First-principles data

With PBEsol, we obtain for Zr3GeO8 (I-42m, No. 121) a volume of the conventional unit cell of 262.3 Å³ and a number of atoms in the cell of 24.
Calculations on Mn4Si3 (P-31m, No. 162) with r2SCAN yield a unit cell volume (Z = 5) of 434.7 Å³ and a volume per atom of 12.42 Å³.
Calculations on Mo5InB5 (Cmmm) with r2SCAN yield a conventional cell volume (Z = 4) of 510.0 Å³.
With rev-vdW-DF2, we obtain for Mg2NaAs2 (R-3m, No. 166) a volume of the conventional unit cell (hexagonal axes, Z = 3) of 350.3 Å³.
With r2SCAN, we obtain for Al9Ag4La11 (Cmmm, No. 65) a cell volume V (Z = 2) of 1282 Å³ and a volume per atom of 26.70 Å³.
Calculations on gallium selenide (Cm, No. 8) with PET-MAD-S 1.6+D3(BJ) (machine-learned potential) yield a unit cell volume (Z = 4) of 195.1 Å³ and a volume per atom of 24.39 Å³.
With LDA, we obtain for YSc2AlN4 (P1) a volume of the unit cell of 180.3 Å³ and a number of atoms in the cell of 16.
With HSEsol, we obtain for Cs3Sb2I6Cl3 (C2/c, No. 15) a unit cell volume of 2252 Å³ and a number of formula units Z of 4.
Calculations on Pt8WNb3 (Immm, No. 71) with HSE12s yield a unit-cell volume of 378.6 Å³ and a number of formula units Z of 2.
With r2SCAN, we obtain for GaCo3Fe2 (P-62m, No. 189) a unit cell volume (Z = 1) of 69.36 Å³ and a volume per atom of 11.56 Å³.
Calculations on ZnSc2 (I4/mmm, No. 139) with PBEsol yield a volume of the conventional unit cell of 120.6 Å³, a number of formula units Z of 2 and a volume per atom of 20.10 Å³.
With r2SCAN, we obtain for Hf3Ti (R3m) a unit cell volume (hexagonal axes) of 255.1 Å³ and a number of formula units Z of 3.